tetragonal LuNaO2 (No. 141) by PBEsol → volume 12.7 Å³/atom
monoclinic BeBr6Mg2 (No. 15) by r²SCAN+rVV10 → volume 29.5 Å³/atom